According to r2SCAN+U, RbFeAs2O7 (space group P-1) has a field gradient Vzz (Fe) of 1.94 ×10²¹ V/m² and a field gradient's asymmetry (Fe) of 0.30. At the r2SCAN+rVV10 level, RbAm2Cl8 (space group C2/m) shows a field gradient Vzz (Rb) of 1.41 ×10²¹ V/m², a field gradient's asymmetry (Rb) of 0.66, a quadrupole coupling size (Rb) of 4.56 MHz and a highest NQR line (Rb) of 2.44 MHz. At the r2SCAN+rVV10 level, PbSe2 (space group I4/mcm) shows a field gradient Vzz (Pb) of 2.91 ×10²¹ V/m², a field gradient's asymmetry (Pb) of 0.00, a field gradient Vzz (Se) of 49.4 ×10²¹ V/m² and a field gradient's asymmetry (Se) of 0.08. According to r2SCAN, Ir2(SO4)3 (space group R-3) has a field gradient Vzz (S) of 1.58 ×10²¹ V/m², a field gradient's asymmetry (S) of 0.18, a quadrupole coupling size (S) of 2.66 MHz and a highest NQR line (S) of 1.33 MHz. According to r2SCAN+rVV10, HfGeSe4 (space group Cmc2_1) has a field gradient Vzz (Hf) of -6.58 ×10²¹ V/m², a field gradient's asymmetry (Hf) of 0.36, a quadrupole coupling size (Hf) of 536 MHz, a highest NQR line (Hf) of 113 MHz, a field gradient Vzz (Ge) of -13.8 ×10²¹ V/m² and a field gradient's asymmetry (Ge) of 0.14. According to r2SCAN+rVV10, LiBiHg2S4 (space group I-42m) has a field gradient Vzz (Li) of -0.025 ×10²¹ V/m², a field gradient's asymmetry (Li) of 0.00, a quadrupole coupling size (Li) of 0.025 MHz, a highest NQR line (Li) of 0.012 MHz, a field gradient Vzz (Bi) of 1.90 ×10²¹ V/m² and a field gradient's asymmetry (Bi) of 0.00. According to r2SCAN, Ti3CuAl3Ge2 (space group P-62m) has a field gradient Vzz (Ti) of 1.15 ×10²¹ V/m², a field gradient's asymmetry (Ti) of 0.10, a quadrupole coupling size (Ti) of 6.87 MHz, a highest NQR line (Ti) of 1.47 MHz, a field gradient Vzz (Cu) of -0.92 ×10²¹ V/m² and a field gradient's asymmetry (Cu) of 0.00. According to r2SCAN, Rh2Pt2Zn (space group C2/m) has a field gradient Vzz (Rh) of -3.97 ×10²¹ V/m², a field gradient's asymmetry (Rh) of 0.84, a field gradient Vzz (Zn) of -1.00 ×10²¹ V/m², a field gradient's asymmetry (Zn) of 0.03, a quadrupole coupling size (Zn) of 2.95 MHz and a highest NQR line (Zn) of 0.885 MHz.